First-principles data

Q: What does DFT (r2SCAN) give for Nb5B2P (No. 127)?
A: The formation energy is -0.54 eV/atom.

Task: estimate the DFT-PBEsol result for Lu3Co14Pd11 (No. 123).
Answer: formation energy -0.31 eV/atom

Task: estimate the r2SCAN+rVV10 result for CdMnTe2 (I-42d).
Answer: formation energy -0.53 eV/atom

Task: estimate the revTPSS result for In4P3As (I-42m) (remark: doubtful: it includes the strain energy of another functional's geometry).
Answer: formation energy -0.16 eV/atom